Simulation summary

crystal  space group  method  remark  net moment per formula unit [μB]
CaCuV₄O₁₂  P1̄  PBE  another spin order may be lower  1.00
ZrGeTe₄  Cmc2₁  rev-vdW-DF2  -  0.00
ZnTi₃O₇  R3  r²SCANh  -  0.00
PuMn₂Si₂  I4/mmm  r2SCAN  -  0.00